DFT results

Crystal  Case  Functional  avg. transverse strain εT [%]
tetragonal calcium carbide  ε_[110] = +1.5%, uniaxial  r2SCAN  -0.181